Simulation summary

compound & symmetry & system & functional & remark & absolute Seebeck coefficient S(T = 600 K) at doping level N = 1e+18 cm⁻³ [μV K⁻¹] & absolute Seebeck coefficient S(T = 600 K) at doping level N = 1e+19 cm⁻³ [μV K⁻¹] & absolute Seebeck coefficient S(T = 600 K) at doping level N = 1e+20 cm⁻³ [μV K⁻¹] & absolute Seebeck coefficient S(T = 600 K) at doping level N = 1e+21 cm⁻³ [μV K⁻¹] \\
\hline
Y3IrO6 & R-3 & electrons & HSE06 + spin-orbit coupling & The electrons are so heavy that they may hop rather than move in bands, which the calculation assumes & -803 & -604 & -406 & -206 \\